First-principles data

orthorhombic Sn$_2$Zr$_2$Y$_3$Sb in No. 63, (100) face by RPBE (remark: on the Y side of (100), C next to Y, H to Y and Zr) => RPBE energy barrier for dissociative chemisorption of CH$_4$(g) 0.61 eV, CH$_4$ dissociation TS energy (RPBE) 0.61 eV